| Compound | Space group | Case | experimental value | Functional | Result |
|---|---|---|---|---|---|
| B2 RhAl | Pm-3m | at 6 GPa | - | DFT-PBEsol | density of states within about 0.2 eV of the Fermi energy 0.258 states/eV per atom; ⟨vF⟩ 5.290 10⁵ m/s; modulus of rigidity (Hill average) 110.8 GPa; modulus of elasticity (Hill average) 288.2 GPa; single-crystal elastic constant C11 353.4 GPa; single-crystal elastic constant C12 183.8 GPa |
| actinium(III) chloride | P6_3/m | - | density = 4.81 g/cm³ (hexagonal, 293 K) | DFT-r2SCAN | density 4.71 g/cm³; energy relative to the most stable decomposition products -1463 meV/atom; E_coh per atom 4.74 eV/atom |
| PdRh3 | Pm-3m | - | - | DFT-PBEsol | mean atomic volume 13.8 Å^3/atom |
| rubidium tantalate | R3m | - | - | HSE06 with spin-orbit coupling | HSE06 spin-splitting energy ΔE at the CBM 3 meV; conduction-band ΔSO (HSE06+SOC) 0.393 eV; energy gap Eg from the HSE06 hybrid functional with spin–orbit interaction 3.78 eV; HSE06 spin splitting at the valence band maximum 0.000 meV; Rashba parameter at the conduction band minimum (HSE06) 0.16 eV Å; HSE06 valence-band-edge Rashba constant 0.03 eV Å |
| Al2BaO6Ti | P4/mmm | - | - | DFT-HSE06 | calculated bandgap 1.26 eV |
| Ag3Cs2F12Zr | R-3m | - | - | DFT-r2SCAN | density 4.34 g/cm³; energy relative to the most stable decomposition products 43 meV/atom; E_coh per atom 3.93 eV/atom |
| w-indium mononitride(11-20) surface | - | 9.0 Å thick film | - | DFT-PBE | E_vac − E_VBM 5.34 eV |
| LiO2V | I4_1/amd | gap: HSE06, wavelength: 589, thickness: 500 | - | r2SCAN+U with independent particles and HSE06's gap, at long wavelengths | independent-particle refractive index in the long-wavelength limit 2.16; zero-frequency birefringence at the independent-particle level 0.140 |
| zirconium nitride fluoride | P2_1/c | - | - | DFT-r2SCAN | heat of formation -2.84 eV/atom |
| BaCu2O2 | I4_1/amd | - | - | DFT-HSE06 | calculated Eg^dir 2.60 eV |
| F5H4Na9 | P2/m | - | - | HSE06+D3 | net magnetization 0.00 μB per atom |
| lithium-intercalated graphite (C6Li) | - | - | - | DFT-r2SCAN | mean atomic volume 8.4 Å^3/atom |
| K2SiTe3 | Cmc2_1 | - | - | DFT-r2SCAN | heat of formation -0.73 eV/atom |
| ordered InP0.2As0.8 | Cm | -4.5% biaxial strain parallel to (001), zero out-of-plane strain | - | PET-OMat-S (machine-learned potential) | strain energy per atom 47.64 meV/atom; mean biaxial stress (tension positive) -6.432 GPa |
| Ti2MoP2H2 | R-3m | - | - | a learned potential, which relaxed it where DFT didn't | V (MLIP-relaxed) 11.40 Å^3/atom; formation energy from geometry optimization with a machine learning interatomic potential alone -0.710 eV/atom; ML-potential energy above competing phases at the potential's own optimised structure 45 meV/atom |
| Li7SrAg | P4/mmm | - | - | DFT-r2SCAN | frequency of the highest optical mode at q = 0 neglecting LO–TO splitting 360 1/cm; lowest optic-mode frequency ω_opt,min 28 1/cm; frequency of Sr vibrating in phase with its periodic images 73 1/cm |